dhcp FeH (space group P6<sub>3</sub>/mmc) | r²SCAN | formation energy relative to the convex hull 71 meV/atom | cohesion energy 3.43 eV/atom | N(E<sub>F</sub>) 0.47 per eV per atom | bare Sommerfeld coefficient 2.22 mJ/(mol K²) | mass per unit volume 6.90 g/cm3
La<sub>4</sub>ZnSn<sub>3</sub> (space group Pmm2) | r²SCAN | formation energy relative to the convex hull 77 meV/atom | cohesion energy 4.15 eV/atom | N(E<sub>F</sub>) 0.54 per eV per atom | bare Sommerfeld coefficient 10.24 mJ/(mol K²) | mass per unit volume 6.45 g/cm3 | energy of formation including the spin-orbit interaction -0.781 eV/atom
ScGa<sub>2</sub> (space group I4<sub>1</sub>/amd) | r²SCAN | formation energy relative to the convex hull 60 meV/atom | cohesion energy 3.80 eV/atom | N(E<sub>F</sub>) 0.52 per eV per atom | bare Sommerfeld coefficient 3.72 mJ/(mol K²) | mass per unit volume 5.76 g/cm3
BaPd<sub>4</sub>Ge (space group C2/m) | r²SCAN | formation energy relative to the convex hull 78 meV/atom | cohesion energy 4.23 eV/atom | N(E<sub>F</sub>) 0.48 per eV per atom | bare Sommerfeld coefficient 6.72 mJ/(mol K²) | mass per unit volume 8.84 g/cm3
NdGdOs2P2O2 (space group P4mm) | r²SCAN (remark: 4f levels left out) | formation energy relative to the convex hull 1 meV/atom | N(E<sub>F</sub>) 0.19 per eV per atom | bare Sommerfeld coefficient 3.52 mJ/(mol K²) | mass per unit volume 9.79 g/cm3 | net magnetic moment excluding Nd 4f moments 0.00 μB per formula unit
Y<sub>4</sub>C<sub>7</sub> (space group P2<sub>1</sub>/c) | r²SCAN | formation energy relative to the convex hull 0.0 meV/atom | cohesion energy 6.79 eV/atom | N(E<sub>F</sub>) 0.005 per eV per atom | bare Sommerfeld coefficient 0.13 mJ/(mol K²) | mass per unit volume 4.58 g/cm3
Y<sub>4</sub>ZnC<sub>2</sub>Bi (space group P-6m2) | r²SCAN | formation energy relative to the convex hull 91 meV/atom | cohesion energy 4.96 eV/atom | N(E<sub>F</sub>) 0.27 per eV per atom | bare Sommerfeld coefficient 5.12 mJ/(mol K²) | mass per unit volume 6.18 g/cm3 | energy of formation including the spin-orbit interaction -0.523 eV/atom
Cr4Mn2Zn3C3 (space group C2/c) | r²SCAN | formation energy relative to the convex hull 50 meV/atom | cohesion energy 3.99 eV/atom | N(E<sub>F</sub>) 0.45 per eV per atom | bare Sommerfeld coefficient 12.8 mJ/(mol K²) | mass per unit volume 6.50 g/cm3
Mg5IrAg (space group P4/mmm) | r²SCAN | formation energy relative to the convex hull 63 meV/atom | cohesion energy 2.86 eV/atom | N(E<sub>F</sub>) 0.34 per eV per atom | bare Sommerfeld coefficient 5.53 mJ/(mol K²) | mass per unit volume 5.11 g/cm3 | energy of formation including the spin-orbit interaction -0.199 eV/atom
InBi2 (space group P21/m) | r²SCAN+rVV10 | formation energy relative to the convex hull 61 meV/atom | cohesion energy 2.55 eV/atom | N(E<sub>F</sub>) 0.33 per eV per atom | bare Sommerfeld coefficient 2.31 mJ/(mol K²) | mass per unit volume 9.26 g/cm3 | energy of formation including the spin-orbit interaction 0.036 eV/atom
Pd<sub>4</sub>AlSn (space group Pnma) | r²SCAN | formation energy relative to the convex hull 29 meV/atom | cohesion energy 4.52 eV/atom | N(E<sub>F</sub>) 0.33 per eV per atom | bare Sommerfeld coefficient 4.68 mJ/(mol K²) | mass per unit volume 9.98 g/cm3 | energy of formation including the spin-orbit interaction -0.643 eV/atom
MgNiPdSn (space group F-43m) | r²SCAN | formation energy relative to the convex hull 57 meV/atom | cohesion energy 3.85 eV/atom | N(E<sub>F</sub>) 0.42 per eV per atom | bare Sommerfeld coefficient 3.92 mJ/(mol K²) | mass per unit volume 8.21 g/cm3 | energy of formation including the spin-orbit interaction -0.414 eV/atom
Pd<sub>8</sub>Zn<sub>2</sub>As (space group Immm) | r²SCAN | formation energy relative to the convex hull 48 meV/atom | cohesion energy 3.87 eV/atom | N(E<sub>F</sub>) 0.33 per eV per atom | bare Sommerfeld coefficient 8.5 mJ/(mol K²) | mass per unit volume 10.57 g/cm3
Nb<sub>2</sub>Co<sub>5</sub>Ir (space group Amm2) | r²SCAN | formation energy relative to the convex hull 55 meV/atom | cohesion energy 5.59 eV/atom | N(E<sub>F</sub>) 0.65 per eV per atom | bare Sommerfeld coefficient 12.24 mJ/(mol K²) | mass per unit volume 11.03 g/cm3 | energy of formation including the spin-orbit interaction -0.143 eV/atom
La<sub>5</sub>PdTe<sub>4</sub> (space group I4/mmm) | r²SCAN+rVV10 | formation energy relative to the convex hull 56 meV/atom | cohesion energy 5.14 eV/atom | N(E<sub>F</sub>) 0.72 per eV per atom | bare Sommerfeld coefficient 17.0 mJ/(mol K²) | mass per unit volume 6.67 g/cm3 | energy of formation including the spin-orbit interaction -1.577 eV/atom
Sr2Au6Al (space group Fm-3m) | r²SCAN | formation energy relative to the convex hull 20 meV/atom | cohesion energy 3.72 eV/atom | N(E<sub>F</sub>) 0.29 per eV per atom | bare Sommerfeld coefficient 6.12 mJ/(mol K²) | mass per unit volume 11.48 g/cm3 | energy of formation including the spin-orbit interaction -0.627 eV/atom
Y<sub>2</sub>CuSn<sub>4</sub> (space group Amm2) | r²SCAN | formation energy relative to the convex hull 50 meV/atom | cohesion energy 4.11 eV/atom | N(E<sub>F</sub>) 0.29 per eV per atom | bare Sommerfeld coefficient 4.69 mJ/(mol K²) | mass per unit volume 6.96 g/cm3 | energy of formation including the spin-orbit interaction -0.517 eV/atom
SrMgGa<sub>3</sub> (space group I-4m2) | r²SCAN | formation energy relative to the convex hull 0.0 meV/atom | cohesion energy 2.87 eV/atom | N(E<sub>F</sub>) 0.25 per eV per atom | bare Sommerfeld coefficient 2.95 mJ/(mol K²) | mass per unit volume 4.85 g/cm3
YNi<sub>2</sub>Ga<sub>2</sub> (space group I4/mmm) | r²SCAN | formation energy relative to the convex hull 39 meV/atom | cohesion energy 4.41 eV/atom | N(E<sub>F</sub>) 0.54 per eV per atom | bare Sommerfeld coefficient 6.40 mJ/(mol K²) | mass per unit volume 7.12 g/cm3
Ba<sub>4</sub>GaGe<sub>3</sub> (space group Pmm2) | r²SCAN | formation energy relative to the convex hull 21 meV/atom | cohesion energy 3.49 eV/atom | N(E<sub>F</sub>) 0.32 per eV per atom | bare Sommerfeld coefficient 6.08 mJ/(mol K²) | mass per unit volume 5.15 g/cm3
Sc3Ag2Au (space group P4/mmm) | r²SCAN | formation energy relative to the convex hull 34 meV/atom | cohesion energy 4.01 eV/atom | N(E<sub>F</sub>) 0.64 per eV per atom | bare Sommerfeld coefficient 9.12 mJ/(mol K²) | mass per unit volume 7.68 g/cm3 | energy of formation including the spin-orbit interaction -0.484 eV/atom
RhCuGa<sub>2</sub> (space group Cmme) | r²SCAN | formation energy relative to the convex hull 0.0 meV/atom | cohesion energy 4.23 eV/atom | N(E<sub>F</sub>) 0.11 per eV per atom | bare Sommerfeld coefficient 1.00 mJ/(mol K²) | mass per unit volume 9.46 g/cm3
Ho11In6Ge4 (space group I4/mmm) | r²SCAN | formation energy relative to the convex hull 0.0 meV/atom | N(E<sub>F</sub>) 0.39 per eV per atom | bare Sommerfeld coefficient 19.1 mJ/(mol K²) | mass per unit volume 8.83 g/cm3
Zr3Cr8Al (space group P1) | r²SCAN | formation energy relative to the convex hull 222 meV/atom | cohesion energy 3.93 eV/atom | N(E<sub>F</sub>) 0.71 per eV per atom | bare Sommerfeld coefficient 20.0 mJ/(mol K²) | mass per unit volume 6.06 g/cm3